At the r2SCAN level, In2AlGa2P4As (Cm) shows a crystal density of 4.332 g/cm3, a ⟨d_NN⟩ of 2.410 Å, a cell parameter a of 20.80 Å, a lattice parameter b of 4.006 Å, a c-axis lattice parameter of 5.689 Å and a β (conventional cell) of 105.9 deg.

According to r2SCAN with HSE06 band edges, a N_Se center in YCuSe2 (#10) (lattice site 2n, (x, y, z) = (0.26, 0.5, 0.17), synthesis conditions where the defect forms most readily) has a ΔE_f(q = 0) with the Fermi energy at the VBM of 3.05 eV and a ΔE_f(q = -1) with the Fermi energy at the VBM of 3.08 eV.

At the r2SCAN level, Ag2ScInO4 (#164) shows a nearest-neighbour bond length d(Ag–O) of 2.07 Å, a nearest-neighbour bond length d(Sc–O) of 2.13 Å and a nearest-neighbour bond length d(In–O) of 2.17 Å.

According to r2SCAN+rVV10, Bi2Te (#164) has a C11 of 76.1 GPa, a C12 of 22.7 GPa, a C13 of 25.0 GPa, a C33 of 37.2 GPa, a C44 of 25.8 GPa and a C14 of -14.5 GPa.